Computed values

compound; space group; theory; result
TiTaMoGa; #99; DFT-r2SCAN; "EFG tensor eigenvalue V_zz for Ti -1.84 ×10²¹ V/m²; Ti-site field-gradient asymmetry parameter 0.00; modulus of the titanium nuclear quadrupole coupling e²Qq/h 11.0 MHz; highest ν_NQR(Ti) 2.36 MHz; EFG tensor eigenvalue V_zz for Ta -3.89 ×10²¹ V/m²; Ta-site field-gradient asymmetry parameter 0.00"
VRh; #123; DFT-r2SCAN; "EFG tensor eigenvalue V_zz for V 1.09 ×10²¹ V/m²; V-site field-gradient asymmetry parameter 0.00; modulus of the vanadium nuclear quadrupole coupling e²Qq/h 1.38 MHz; highest ν_NQR(V) 0.295 MHz; EFG tensor eigenvalue V_zz for Rh 5.08 ×10²¹ V/m²; Rh-site field-gradient asymmetry parameter 0.00"
Sc8PtAl2; #71; DFT-r2SCAN; "EFG tensor eigenvalue V_zz for Al -1.28 ×10²¹ V/m²; Al-site field-gradient asymmetry parameter 0.52; modulus of the aluminum nuclear quadrupole coupling e²Qq/h 4.55 MHz; highest ν_NQR(Al) 1.30 MHz"
Co3NbO8; #9; r2SCAN+U; "EFG tensor eigenvalue V_zz for Nb -6.20 ×10²¹ V/m²; Nb-site field-gradient asymmetry parameter 0.36; modulus of the niobium nuclear quadrupole coupling e²Qq/h 48.0 MHz; highest ν_NQR(Nb) 7.91 MHz"
KNaHfS3; #12; DFT-r2SCAN; "EFG tensor eigenvalue V_zz for K -2.06 ×10²¹ V/m²; K-site field-gradient asymmetry parameter 0.24; modulus of the potassium nuclear quadrupole coupling e²Qq/h 3.01 MHz; highest ν_NQR(K) 1.52 MHz; EFG tensor eigenvalue V_zz for Hf -2.13 ×10²¹ V/m²; Hf-site field-gradient asymmetry parameter 0.09"
KAlMo2O8; P-3m1; DFT-r2SCAN; "EFG tensor eigenvalue V_zz for K -2.63 ×10²¹ V/m²; K-site field-gradient asymmetry parameter 0.00; modulus of the potassium nuclear quadrupole coupling e²Qq/h 3.83 MHz; highest ν_NQR(K) 1.91 MHz; EFG tensor eigenvalue V_zz for Al -0.118 ×10²¹ V/m²; Al-site field-gradient asymmetry parameter 0.00"
beryllium sulphide; #136; DFT-r2SCAN; "EFG tensor eigenvalue V_zz for Be -0.079 ×10²¹ V/m²; Be-site field-gradient asymmetry parameter 0.74; modulus of the beryllium nuclear quadrupole coupling e²Qq/h 0.101 MHz; highest ν_NQR(Be) 0.055 MHz; EFG tensor eigenvalue V_zz for S -2.08 ×10²¹ V/m²; S-site field-gradient asymmetry parameter 0.66"
BaCa3Cu; #221; DFT-r2SCAN; "EFG tensor eigenvalue V_zz for Ba 0.00 ×10²¹ V/m²; EFG tensor eigenvalue V_zz for Ca -3.97 ×10²¹ V/m²; Ca-site field-gradient asymmetry parameter 0.00; modulus of the calcium nuclear quadrupole coupling e²Qq/h 3.92 MHz; highest ν_NQR(Ca) 0.839 MHz; EFG tensor eigenvalue V_zz for Cu 0.00 ×10²¹ V/m²"
NaAuCl6; #12; r2SCAN+rVV10; "EFG tensor eigenvalue V_zz for Na 1.24 ×10²¹ V/m²; Na-site field-gradient asymmetry parameter 0.89; modulus of the sodium nuclear quadrupole coupling e²Qq/h 3.11 MHz; highest ν_NQR(Na) 1.75 MHz"
CuCr(NH3)4O4; #15; r2SCAN+U+rVV10; "EFG tensor eigenvalue V_zz for Cu -8.89 ×10²¹ V/m²; Cu-site field-gradient asymmetry parameter 0.01; modulus of the copper nuclear quadrupole coupling e²Qq/h 47.3 MHz; highest ν_NQR(Cu) 23.6 MHz; EFG tensor eigenvalue V_zz for Cr -0.55 ×10²¹ V/m²; Cr-site field-gradient asymmetry parameter 0.67"
YMg2Co; #63; DFT-r2SCAN; "EFG tensor eigenvalue V_zz for Y 4.95 ×10²¹ V/m²; Y-site field-gradient asymmetry parameter 0.17; EFG tensor eigenvalue V_zz for Mg -1.21 ×10²¹ V/m²; Mg-site field-gradient asymmetry parameter 0.59; modulus of the magnesium nuclear quadrupole coupling e²Qq/h 5.82 MHz; highest ν_NQR(Mg) 1.65 MHz"
C8H5NO; #14; r2SCAN+rVV10; "EFG tensor eigenvalue V_zz for O -17.8 ×10²¹ V/m²; O-site field-gradient asymmetry parameter 0.36; modulus of the oxygen nuclear quadrupole coupling e²Qq/h 11.0 MHz; highest ν_NQR(O) 3.23 MHz; EFG tensor eigenvalue V_zz for N -7.74 ×10²¹ V/m²; N-site field-gradient asymmetry parameter 0.05"
Ag7Te3S; #8; DFT-r2SCAN; "EFG tensor eigenvalue V_zz for S -6.65 ×10²¹ V/m²; S-site field-gradient asymmetry parameter 0.42; modulus of the sulfur nuclear quadrupole coupling e²Qq/h 11.2 MHz; highest ν_NQR(S) 5.74 MHz"
LaFe2Ga2C; P4/mmm; DFT-r2SCAN; "EFG tensor eigenvalue V_zz for La -8.56 ×10²¹ V/m²; La-site field-gradient asymmetry parameter 0.00; modulus of the lanthanum nuclear quadrupole coupling e²Qq/h 42.6 MHz; highest ν_NQR(La) 9.14 MHz; EFG tensor eigenvalue V_zz for Fe -4.91 ×10²¹ V/m²; Fe-site field-gradient asymmetry parameter 0.54"
Ba2RhZn3; #69; DFT-r2SCAN; "EFG tensor eigenvalue V_zz for Rh 5.43 ×10²¹ V/m²; Rh-site field-gradient asymmetry parameter 0.37"
NbI2Br2Cl; #2; r2SCAN+rVV10; "EFG tensor eigenvalue V_zz for Nb -9.53 ×10²¹ V/m²; Nb-site field-gradient asymmetry parameter 0.46; modulus of the niobium nuclear quadrupole coupling e²Qq/h 73.8 MHz; highest ν_NQR(Nb) 12.1 MHz; EFG tensor eigenvalue V_zz for Cl 6.76 ×10²¹ V/m²; Cl-site field-gradient asymmetry parameter 0.06"